DFT results

Cs2AgI (P4/mmm) / HSE06 / volume 49.5 Å3/atom
VMo2AlC2 (P63/mmc) / SevenNet-0 (machine-learned potential) / wavenumber of the lowest-lying optical phonon at the Brillouin zone centre (negative if imaginary) 38.02 1/cm
SnP4O12 (#60) / r²SCAN / Sn 5s electron count per atom (filled states) 0.6 / mean energy of the filled tin 5s states measured from the valence band edge -8.73 eV / Sn 5p electron count per atom (filled states) 0.9 / mean energy of the filled tin 5p states measured from the valence band edge -6.13 eV / P 3p electron count per atom (filled states) 1.1 / mean energy of the filled phosphorus 3p states measured from the valence band edge -5.98 eV
Ca7SnN6 (Ibam), at 600 K / r²SCAN / third-order force as a percentage of the second-order force for classical thermal displacements 24 / percent 4-phonon contribution to τ⁻¹ of heat-carrying phonons 23 / 100 × κC/(κP + κC) 46
CsSmCdSe3 (cesium samarium cadmium selenide) (#63) / HSE06+D3 (remark: 4f levels left out) / calculated E_gap 2.97 eV; vs lab value: band gap = 2.45 eV (single crystal, (001) face)
α-Ga(100) on rhombohedral Sb(0001) / r2SCAN+rVV10 / work of separation 0.62 J m⁻² / shortest distance across the interface 3.10 angstrom / Φ(Ga) − Φ(Sb) 0.16 eV
NaH2N (P-421m), -1.5% biaxial strain in the (001) plane, other dimensions held / LDA / wavenumber of the lowest-lying optical phonon at the Brillouin zone centre (negative if imaginary) 163.4 1/cm
chalcopyrite BeSnP2 / DD-RSH-CAM with spin-orbit coupling / calculated E_gap 1.67 eV